r2SCAN+rVV10 predicts that a dilute P solute in LaScSb (space group I4/mmm) (remark: it replaces Sb; with a chemical potential of -3.01 eV for the replaced atom) has a solution energy relative to the elemental solute of -3.15 eV.